Simulation summary

crystal; space group; method; result
Au6PNbS8; P-4m2, no. 115; HSE06; "cell volume V 459.7 Å³; number of formula units Z 1"
CsRhHF6; P-1, no. 2; r2SCAN; "cell volume V (9 atoms) 142.5 Å³; volume per atom 15.83 Å³"
SiTe; Cmc21, no. 36; r²SCAN+rVV10; "cell volume V 229.9 Å³; number of formula units Z 4; volume per atom 28.74 Å³"
ordered Hf0.5Zr0.5O2; P21, no. 4; PBEsol; "cell volume V 137.5 Å³; number of atoms in the cell 12"